Computed values

DFT-PBE gives CsBeSbAs (I4/mmm) a volume of 29.9 Å³/atom.
r2SCAN+rVV10 predicts that Cs2NaBi (Fm-3m) has a magnetic moment of 0.00 μ_B/atom.
r2SCANh gives CoFeVO5 (C2/c) an energy gap at the r²SCANh level of 2.32 eV.
DFT-r2SCAN gives KAcF4 (P4/mmm) a ρ of 5.17 g/cm^3, an energy relative to competing phases of 18 meV atom⁻¹ and a cohesive energy of the solid of 5.35 eV atom⁻¹.
DFT-r2SCAN gives tetragonal lead tin fluoride a ρ of 6.84 g/cm^3 and a cohesive energy of the solid of 4.09 eV atom⁻¹. As measured, PbSnF4 (P4/nmm) has a density of 6.57 g/cm³ (tetragonal, X-ray density).
r2SCAN+rVV10 predicts that Cu2MoSe4 (P-42m) has a calculated minimum direct band gap of 1.22 eV.
PET-OMAD-S (machine-learned potential) predicts that ordered Zr0.75Hf0.25 (Pm-3m) has an incompressibility of 89 GPa.
DFT-r2SCAN predicts that Y3Mn2Si3 (Cmcm) has a ρ of 4.83 g/cm^3, a cohesive energy of the solid of 4.84 eV atom⁻¹ and a total density of states (TDOS) at EF of 0.59 per eV per atom.